First-principles data

Ca4SbBr5 (space group Cmmm), temperature: 300, bands: hse06, carriers: holes, doping: 19 | r²SCAN's bands fitted to HSE06's (with spin-orbit coupling) | HSE06 band gap of the underlying bands, including spin–orbit coupling: 2.37 eV
CdSbP (space group P4122), temperature: 600, bands: hse06, carriers: electrons, doping: 19 | r²SCAN's bands fitted to HSE06's (with spin-orbit coupling) | HSE06 band gap of the underlying bands, including spin–orbit coupling: 0.74 eV
ScSbSe3 (space group #160), temperature: 600, bands: hse06, carriers: electrons, doping: 19 | r²SCAN's bands fitted to HSE06's (with spin-orbit coupling) | HSE06 band gap of the underlying bands, including spin–orbit coupling: 0.98 eV
beta-vanadium pentoxide, temperature: 900, bands: hse06, carriers: electrons, doping: 19 | r²SCAN's bands fitted to HSE06's (with spin-orbit coupling) | HSE06 band gap of the underlying bands, including spin–orbit coupling: 2.89 eV